DFT results

Calculations on Cu2SnTe3 in Imm2, orthorhombic with optB88-vdW yield a volume of the conventional unit cell (12 atoms) of 366.3 Å³.

Calculations on Al2PSb in R3m with PET-OMAD-S (machine-learned potential) yield a volume of the conventional unit cell (hexagonal axes) of 293.7 Å³ and a number of atoms in the cell of 12.

With DFT-r2SCAN, we obtain for MgSb in P63/mmc a volume of the conventional unit cell of 103.9 Å³ and a number of atoms in the cell of 4.

Calculations on ordered Mg0.875Cd0.125O in Pmmm, orthorhombic with DFT-r2SCAN yield a volume of the conventional unit cell of 157.1 Å³ and a number of atoms in the cell of 16.